Computed values

Task: estimate the r²SCAN result for Cu$_6$Sn$_5$ with 5/10 of the Sn sublattice occupied by Al (remark: it fails the test of stability).
Answer: volume change on forming from the elements -1.42 %, heat of formation -0.0852 eV/atom and energy above competing phases 0.088 eV/atom

Task: estimate the r2SCAN+rVV10 result for BaAuAs [P6$_3$/mmc].
Answer: vibrational entropy (50 K) 26.1 J/(mol K), vibrational entropy (100 K) 63.0 J/(mol K), vibrational entropy (200 K) 109.8 J/(mol K), vibrational entropy (298 K) 138.9 J/(mol K), vibrational entropy (600 K) 190.5 J/(mol K) and vibrational entropy (1000 K) 228.6 J/(mol K)

Task: estimate the r2SCAN+rVV10 result for AgAu$_2$InTe$_4$ [I$\bar{4}$2m].
Answer: energy above hull 110 meV/atom, cohesive energy 3.03 eV/atom, states at Fermi level 0.61 per eV per atom, unenhanced Sommerfeld coefficient 11.52 mJ/(mol K²), density 7.49 g/cm³ and formation energy with spin-orbit coupling -0.090 eV/atom

Task: estimate the r²SCAN result for MnCuAuZn [F-43m].
Answer: energy above hull 59 meV/atom, cohesive energy 3.17 eV/atom, states at Fermi level 0.37 per eV per atom, unenhanced Sommerfeld coefficient 3.44 mJ/(mol K²), density 10.89 g/cm³ and formation energy with spin-orbit coupling -0.183 eV/atom

Q: What does r²SCAN give for Co$_3$Sn$_4$ [C2/m]?
A: The energy above hull is 70 meV/atom, the cohesive energy is 3.82 eV/atom, the states at Fermi level is 0.49 per eV per atom, the unenhanced Sommerfeld coefficient is 8.12 mJ/(mol K²), the density is 8.62 g/cm³ and the formation energy with spin-orbit coupling is 0.072 eV/atom.

Task: estimate the PBEsol+DMFT result for SrRhNiSb2 [P4/nmm] (remark: doubtful: the k-mesh, or the interpolation on it, may be too coarse).
Answer: electronic heat capacity coefficient γ 10.945 mJ/(mol K²)

Q: What does r2SCAN+rVV10 give for La$_2$CuBi$_4$ [P$\bar{4}$m2]?
A: The energy above hull is 10 meV/atom, the cohesive energy is 4.00 eV/atom, the states at Fermi level is 0.42 per eV per atom, the unenhanced Sommerfeld coefficient is 7.00 mJ/(mol K²), the density is 9.46 g/cm³ and the formation energy with spin-orbit coupling is -0.756 eV/atom.

Q: What does r2SCAN+rVV10 give for amorphous Ge$_{28}$Si$_{17}$Te$_{29}$Se$_{26}$ (at.%) (remark: a learned potential made the glass)?
A: The vibrational entropy at 300 K is 4.79 k_B per atom and the zero-point energy is 30.0 meV/atom.

Q: What does r²SCAN give for Zr3N2 [R-3m]?
A: The energy above hull is 14 meV/atom, the cohesive energy is 6.92 eV/atom, the states at Fermi level is 0.40 per eV per atom, the unenhanced Sommerfeld coefficient is 4.75 mJ/(mol K²) and the density is 6.88 g/cm³.

Q: What does PBEsol give for Ag$_4$Al [Immm]?
A: The lowest optical phonon at the zone centre (negative if imaginary) is 61.34 cm⁻¹, the mean linear thermal expansion coefficient at 300 K is 17.34 10⁻⁶/K, the mean Grüneisen parameter at 300 K is 2.478, the heat capacity at constant pressure at 300 K is 125.75 J/(mol K) and the entropy at 298.15 K is 197.50 J/(mol K).

Task: estimate the r²SCAN result for Pd$_6$AuSb [P4/mmm].
Answer: energy above hull 11 meV/atom, cohesive energy 4.07 eV/atom, states at Fermi level 0.69 per eV per atom, unenhanced Sommerfeld coefficient 13.04 mJ/(mol K²), density 12.55 g/cm³ and formation energy with spin-orbit coupling -0.253 eV/atom

Task: estimate the r²SCAN result for AgAu4Zn15 [P4/mmm].
Answer: energy above hull 51 meV/atom, cohesive energy 2.03 eV/atom, states at Fermi level 0.23 per eV per atom, unenhanced Sommerfeld coefficient 11.0 mJ/(mol K²), density 10.52 g/cm³ and formation energy with spin-orbit coupling -0.110 eV/atom